| compound | method | remark | result |
|---|---|---|---|
| amorphous As42Te58 | r2SCAN+rVV10 | a learned potential made the glass; this method failed its lab check; its conductivities tend to be low | Allen-Feldman thermal conductivity (100 K) 0.124 W/(m K); Allen-Feldman thermal conductivity (150 K) 0.129 W/(m K); Allen-Feldman thermal conductivity (200 K) 0.131 W/(m K); Allen-Feldman thermal conductivity (250 K) 0.131 W/(m K); Allen-Feldman thermal conductivity (400 K) 0.132 W/(m K); Allen-Feldman thermal conductivity (500 K) 0.133 W/(m K) |
| non-crystalline tin-germanium-tellurium (8 at.% Sn, 28 at.% Ge and 64 at.% Te) | r2SCAN+rVV10 | a learned potential made the glass; this method failed its lab check; its conductivities tend to be low | Allen-Feldman thermal conductivity (600 K) 0.151 W/(m K) |
| non-crystalline Si3Te5Se2 | r2SCAN+rVV10 | a learned potential made the glass; this method failed its lab check; its conductivities tend to be low | Allen-Feldman thermal conductivity (600 K) 0.122 W/(m K) |
| non-crystalline germanium-phosphorus-tellurium-selenium (5 at.% Ge, 15 at.% P, 45 at.% Te and 35 at.% Se) | r2SCAN+rVV10 | a learned potential made the glass; this method failed its lab check; its conductivities tend to be low | Allen-Feldman thermal conductivity (100 K) 0.127 W/(m K); Allen-Feldman thermal conductivity (150 K) 0.132 W/(m K); Allen-Feldman thermal conductivity (200 K) 0.133 W/(m K); Allen-Feldman thermal conductivity (250 K) 0.134 W/(m K); Allen-Feldman thermal conductivity (400 K) 0.135 W/(m K); Allen-Feldman thermal conductivity (500 K) 0.136 W/(m K) |
| non-crystalline aluminum-yttrium-oxygen (25 at.% Al, 15 at.% Y and 60 at.% O) | r2SCAN+rVV10 | a learned potential made the glass; this method failed its lab check; its conductivities tend to be low | Allen-Feldman thermal conductivity (100 K) 0.459 W/(m K); Allen-Feldman thermal conductivity (150 K) 0.666 W/(m K); Allen-Feldman thermal conductivity (200 K) 0.818 W/(m K); Allen-Feldman thermal conductivity (250 K) 0.929 W/(m K); Allen-Feldman thermal conductivity (400 K) 1.11 W/(m K); Allen-Feldman thermal conductivity (500 K) 1.17 W/(m K) |
| glassy 49.3La2O3–50.7BaO (mol%) | r2SCAN+rVV10 | a learned potential made the glass; this method failed its lab check; its conductivities tend to be low | Allen-Feldman thermal conductivity (100 K) 0.395 W/(m K); Allen-Feldman thermal conductivity (150 K) 0.493 W/(m K); Allen-Feldman thermal conductivity (200 K) 0.550 W/(m K); Allen-Feldman thermal conductivity (250 K) 0.585 W/(m K); Allen-Feldman thermal conductivity (400 K) 0.632 W/(m K); Allen-Feldman thermal conductivity (500 K) 0.644 W/(m K) |
| non-crystalline germanium-arsenic-selenium (23 at.% Ge, 35 at.% As and 42 at.% Se) | r2SCAN+rVV10 | a learned potential made the glass; this method failed its lab check; its conductivities tend to be low | Allen-Feldman thermal conductivity (100 K) 0.140 W/(m K); Allen-Feldman thermal conductivity (150 K) 0.150 W/(m K); Allen-Feldman thermal conductivity (200 K) 0.154 W/(m K); Allen-Feldman thermal conductivity (250 K) 0.156 W/(m K); Allen-Feldman thermal conductivity (400 K) 0.158 W/(m K); Allen-Feldman thermal conductivity (500 K) 0.159 W/(m K) |
| non-crystalline germanium-selenium-sulfur (23 at.% Ge, 53 at.% Se and 24 at.% S) | r2SCAN+rVV10 | a learned potential made the glass; this method failed its lab check; its conductivities tend to be low | Allen-Feldman thermal conductivity (100 K) 0.117 W/(m K); Allen-Feldman thermal conductivity (150 K) 0.125 W/(m K); Allen-Feldman thermal conductivity (200 K) 0.128 W/(m K); Allen-Feldman thermal conductivity (250 K) 0.130 W/(m K); Allen-Feldman thermal conductivity (400 K) 0.133 W/(m K); Allen-Feldman thermal conductivity (500 K) 0.133 W/(m K) |
| non-crystalline Bi23.7Al12.5Ta2.7O61.1 | r2SCAN+rVV10 | a learned potential made the glass; this method failed its lab check; its conductivities tend to be low | Allen-Feldman thermal conductivity (100 K) 0.290 W/(m K); Allen-Feldman thermal conductivity (150 K) 0.390 W/(m K); Allen-Feldman thermal conductivity (200 K) 0.463 W/(m K); Allen-Feldman thermal conductivity (250 K) 0.514 W/(m K); Allen-Feldman thermal conductivity (400 K) 0.596 W/(m K); Allen-Feldman thermal conductivity (500 K) 0.621 W/(m K) |
| non-crystalline Zr27.6La6.9O65.5 | r2SCAN+rVV10 | a learned potential made the glass; this method failed its lab check; its conductivities tend to be low | Allen-Feldman thermal conductivity (100 K) 0.464 W/(m K); Allen-Feldman thermal conductivity (150 K) 0.650 W/(m K); Allen-Feldman thermal conductivity (200 K) 0.781 W/(m K); Allen-Feldman thermal conductivity (250 K) 0.870 W/(m K); Allen-Feldman thermal conductivity (400 K) 1.01 W/(m K); Allen-Feldman thermal conductivity (500 K) 1.05 W/(m K) |
| non-crystalline Si30.3P2.6O67.1 | r2SCAN+rVV10 | a learned potential made the glass; this method failed its lab check; its conductivities tend to be low | Allen-Feldman thermal conductivity (100 K) 0.434 W/(m K); Allen-Feldman thermal conductivity (150 K) 0.602 W/(m K); Allen-Feldman thermal conductivity (200 K) 0.719 W/(m K); Allen-Feldman thermal conductivity (250 K) 0.804 W/(m K); Allen-Feldman thermal conductivity (400 K) 0.959 W/(m K); Allen-Feldman thermal conductivity (500 K) 1.02 W/(m K) |
| non-crystalline Hf12.5La9.1Si9.1Ti4.2O65.2 | r2SCAN+rVV10 | a learned potential made the glass; this method failed its lab check; its conductivities tend to be low | Allen-Feldman thermal conductivity (100 K) 0.348 W/(m K); Allen-Feldman thermal conductivity (150 K) 0.471 W/(m K); Allen-Feldman thermal conductivity (200 K) 0.561 W/(m K); Allen-Feldman thermal conductivity (250 K) 0.627 W/(m K); Allen-Feldman thermal conductivity (400 K) 0.736 W/(m K); Allen-Feldman thermal conductivity (500 K) 0.771 W/(m K) |